Simulation summary

r²SCAN run on γ-Zn3(PO4)2 in P21/c, at 300 K finished: lattice thermal conductivity (a) = 1.6 W/(m K), lattice thermal conductivity (b) = 0.96 W/(m K), lattice thermal conductivity (c) = 1.6 W/(m K)